Computed values

Formula  Space group  System  Functional  Remark  Result  experiment
W2NiAl3  R-3m  -4.5% uniaxial strain along [0001], other dimensions held  r²SCAN  -  density of states within about 0.2 eV of the Fermi level 0.365 states/eV per atom; energy relative to the unstrained cell 46.06 meV/atom; uniaxial stress, positive in tension -25.37 GPa  -
NiPd2Cu  I4/mmm  double counting: fixed, bands: r2scan, kelvin: 600  r²SCAN+DMFT at 600 K with a fixed double counting, paramagnetic  -  paramagnet's gap by DMFT 0.0 eV; paramagnet's largest lasting local moment along one axis by DMFT 0.63 μB; largest instantaneous local moment along one axis by DMFT 1.04 μB  -
orthorhombic V3O5F  Amm2, #38  -  r²SCAN+U  -  Curie temperature 141 K; mean field temperature 232 K; Curie Weiss temperature 190 K; magnon bandwidth 180 meV; spin wave stiffness 104 meV Å²; exchange stiffness 1.8 pJ/m  -
triclinic mercury zinc fluoride Hg2ZnF8  P-1, #2  -  r²SCAN+rVV10  -  layer ionisation energy 8.18 eV; layer electron affinity 7.53 eV; layer thickness between outermost nuclei 2.99 Å; layer spacing in the crystal 4.71 Å; shortest contact between layers 2.59 Å  -
orthorhombic barium niobium oxide BaNb2O4  Pbcm, #57  point defect V_Nb, Wyckoff 4d, x = 0.15, y = 0.75, z = 0.25, most favourable chemical potentials for this defect  r²SCAN with HSE06 band edges  -  formation energy with Fermi level at valence band top (charge -3) 5.97 eV  -
Zr2Au4Cd3  C2/m  -  LDA  -  density of states within about 0.2 eV of the Fermi level 0.442 states/eV per atom  -
tetragonal intermetallic Sc4TiIn5  P4/mmm, #123  -  r²SCAN  -  net magnetic moment 0.00 μB per atom  -
tetragonal GaAg2BS4  I-4, #82  point defect H_i, under the most favorable growth conditions for the defect  r²SCAN with HSE06 band edges  -  formation energy with Fermi level at valence band top (charge +1) 0.41 eV; formation energy with Fermi level at valence band top (charge -1) 3.16 eV  -
tetragonal CuUAsN  P4/nmm, #129  -  r²SCAN  -  states at the Fermi level 0.39 per eV per atom  -
rock-salt ZrN  -  point defect In_Zr, 1 out of 16  PBEsol  -  substitution energy 5.27 eV  -
tetragonal intermetallic SrIrGa3  I4mm, #107  -  r²SCAN  -  density 7.99 g/cm³; energy above competing phases 44 meV/atom; cohesive energy 4.05 eV/atom; states at Fermi level 0.47 per eV per atom  -
hexagonal GeC  P63/mmc, #194  -  HSE06  doubtful: it includes the strain energy of another functional's geometry  formation energy 0.83 eV per atom  -
I-42d CdSnAs2(110) on I-42d CdSnP2(110)  -  -  r²SCAN+rVV10 with HSE06 band edges  not checked against measurements  valence offset (film less substrate) 0.45 eV; conduction offset (film less substrate) -0.56 eV  -
hexagonal intermetallic Mg3Pd  P63cm, #185  -  r²SCAN  -  nearest neighbours (Mg–Pd) 2.68 Å  -
cubic gadolinium indium oxide Gd3InO6  Ia-3, #206  -  r²SCAN  -  formation energy -3.21 eV per atom  -
La4Lu  R-3m  at 2 GPa  HISS  -  density of states within about 0.2 eV of the Fermi level 1.121 states/eV per atom  -
MgScCu4  F-43m  -  PBEsol  -  lowest optical phonon at the zone centre (negative if imaginary) 117.1 cm⁻¹  -
tetragonal AlCuGeS4  I-4, #82  point defect V_Al  r²SCAN with HSE06 band edges  -  unpaired electrons (charge -1) 0.00; unpaired electrons (charge -2) 1; unpaired electrons (charge -3) 0.00  -
Immm CsS(101) on F-43m InP(110)  -  -  r²SCAN+rVV10 with HSE06 band edges  -  valence offset (film less substrate) -1.08 eV; conduction offset (film less substrate) 0.241 eV  -
orthorhombic rubidium thallium ruthenium fluoride RbTl2RuF6  Pmmn, #59  -  r²SCAN  -  net magnetic moment 0.00 μB per atom  -
rhombohedral intermetallic Cu2Au4ZnIn  R-3m, #166  -  r²SCAN  -  interband ε2 (0.5 eV) 75; interband ε2 (0.75 eV) 28; interband ε2 (1 eV) 10; interband ε2 (1.25 eV) 5.2; interband ε2 (1.5 eV) 3.1; interband ε2 (2 eV) 3.5  -
monoclinic intermetallic Ba5Au4  P21/c, #14  -  r²SCAN  -  plasma frequency 1.82 eV; rms Fermi velocity 2.62 ×10⁵ m/s; resistivity times mean free path 41.2 ×10⁻¹⁶ Ω m²; lowest plasma frequency 1.74 eV; highest plasma frequency 1.97 eV; resistivity times mean free path along best axis 36.3 ×10⁻¹⁶ Ω m²  -
scheelite-type WSrO4  -  uniaxial strain ε = +3% along [110]  HSE06+BSE  -  binding energy of the lowest direct exciton 1.830 eV; energy of the lowest bright exciton 4.558 eV; refractive index at 589 nm with excitons 1.934  unstrained WSrO4 (I41/a): refractive index = 1.8618 (at 589 nm, in the basal plane)
tetragonal Cu2YCeO2Te2  P4mm, #99  -  HSE06  -  theoretical least direct gap 2.33 eV  -
monoclinic thallium uranium selenide Tl4USe4  C2/m, #12  -  r²SCAN+rVV10  -  electrons per atom (filled shells, Se 4p) 4.4; band centre from the valence band top (filled shells, Se 4p) -2.52 eV  -
P4/mmm CoPt(101) on C2/c Y2SiO5(11-1)  -  -  r²SCAN+rVV10 with HSE06 band edges  this method failed a lab check: a barrier's change between two metals on one substrate  electron barrier 3.22 eV; hole barrier 3.34 eV  -
orthorhombic K3OCl  Pnma, #62  (100) face, 2 K termination above Cl, from the bulk band edges  HSE06  The ionisation energy lies outside the usual range, so it may be wrong  surface electron affinity -0.39 eV  -
monoclinic ZrO2  -  (La_Zr–C_O) defect complex  PBE0  the host may rearrange around C_O–La_Zr(+5); C_O–La_Zr(+5) may not be converged  transition level above valence band (+5/+3) 2.98 eV  -
orthorhombic cobalt niobium sulfide CoNb2S4  Pnnm, #58  -  r²SCAN  -  quadrupole coupling size (Nb) 26.0 MHz; highest NQR line (Nb) 4.33 MHz  -
tetragonal intermetallic TiAg2Al  P4/mmm, #123  -  MACE-MPA-0 (machine-learned potential)  without LO-TO splitting  highest zone-center phonon frequency 233 cm⁻¹  -
tetragonal intermetallic Zr2FePt9  P4/mmm, #123  -  PBEsol  not the ground state  density of states within about 0.4 eV of the Fermi level 0.627 states/eV per atom; spin polarisation near the Fermi level -29.81 %; largest spin moment on one atom 3.467 μB  -
CsAlSiO4  Pna21  holes  r²SCAN with spin–orbit coupling  -  highest power factor over relaxation time (300 K) 20 ×10¹⁰ W/(m K² s); highest power factor over relaxation time (600 K) 25 ×10¹⁰ W/(m K² s); highest power factor over relaxation time (900 K) 26 ×10¹⁰ W/(m K² s)  -